compound; space group; theory; hyperbolic window width [eV]; mean interband ε″ (800–2500 nm)
Sr2Pd5Ag12; R-3m; r2SCAN; 0.00; 29
Mg6NiPt5; Cmmm; r2SCAN; 0.00; 22